[r2SCAN+rVV10] Li2SrGeTe4 in I-42m: conduction-band effective mass = 0.30 m_0
[r²SCAN] MgPbAsO4Cl in #15: conduction-band effective mass = 1.84 m_0
[r2SCAN+U+rVV10] MnSrNa2I6 in #146: conduction-band effective mass = 4.40 m_0
[r2SCAN+SOC] HgK2Cs2Sb2 in #166: conduction-band effective mass = 0.30 m_0